When Ge2Ir3Sc3Si (P-62m) is calculated with r2SCAN meta-GGA, the ⟨V_Bader⟩(Sc) is 10.2 Å^3, the ⟨V_Bader⟩(Ir) is 21.8 Å^3, the ⟨V_Bader⟩(Ge) is 18.9 Å^3 and the ⟨V_Bader⟩(Si) is 10.7 Å^3. We ran r2SCAN meta-GGA on Y3ScSi2C (Immm) and found that its G is 62.4 GPa, its Young's modulus (Y) is 151 GPa, its Poisson ratio (ν) is 0.21, its ρ is 4.08 g/cc, its modulus of hydrostatic compression is 87.1 GPa and its universal anisotropy index A^U is 0.28. We ran PBEsol+DMFT on VTi2SiC4 (P3m1) and found that its maximum long-time d-shell magnetic moment in the paramagnetic phase is 0.125 μB, its max. d-shell μ_inst is 1.657 μB and its mass enhancement m*/m is 1.113. We ran r2SCAN meta-GGA on the 193Ir Mössbauer spectrum of TiIrGa2 (Cmcm) and found that its Ir IS vs. Ir metal is 0.49 mm/s. When F4FrSc (Cmcm) is calculated with r2SCAN meta-GGA, the average volume per atom is 20.2 Å³ per atom. We ran SevenNet-l3i5 (machine-learned potential) on Mn3O8S (P2) (remark: not the ground state) and found that its lowest optical phonon frequency at Γ (imaginary shown as negative) is 62.17 cm^-1. We ran r2SCAN meta-GGA on AgF4Li2 (C2/c) and found that its ρ is 4.30 g/cc, its energy relative to the most stable decomposition products is 33 meV atom⁻¹ and its cohesive energy is 3.70 eV/atom. When CoNi2Sb (P4/mmm) is calculated with r2SCAN meta-GGA, the intraband plasma frequency is 4.70 eV, the √⟨v_F²⟩ is 5.96 ×10⁵ m/s, the λ × ρ0 is 14.3 ×10⁻¹⁶ Ω m², the ħω_p,min is 4.68 eV, the largest intraband plasma frequency is 4.71 eV and the ρ0λ along the best axis is 14.0 ×10⁻¹⁶ Ω m². We ran r²SCAN+SOC on holes in InNa3O8P2 (C2/m) and found that its thermopower S with 1e+18 carriers/cm³ at 600 K is 709 uV/K, its thermopower S with 1e+19 carriers/cm³ at 600 K is 511 uV/K, its thermopower S with 1e+20 carriers/cm³ at 600 K is 316 uV/K and its thermopower S with 1e+21 carriers/cm³ at 600 K is 140 uV/K. When CrF6K2Mg (I4/mmm) is calculated with r²SCAN+U, the hole effective mass mh* in the (001) plane is 37 m0 and the m*h,∥c is 12 m0. When IrNiO6Zn2 (P2_1/c) is calculated with r²SCAN+U, the maximum local spin magnetic moment μ_spin within a sphere is 1.65 μB and the energy of the most stable non-altermagnetic spin configuration with respect to the most stable altermagnetic one is -8.7 meV per magnetic atom. When AmBa2O6Yb (C2/m) is calculated with r2SCAN meta-GGA, the cohesive energy is 5.65 eV/atom, the ρ is 8.23 g/cc and the ΔHf (incl. SOC) is -3.179 eV/atom.